* ordered Cs<sub>2</sub>Te<sub>0.5</sub>S<sub>0.5</sub>Se<sub>2</sub> (space group #8): HSE06 volume of the unit cell (20 atoms) 811.8 Å³, volume per atom 40.59 Å³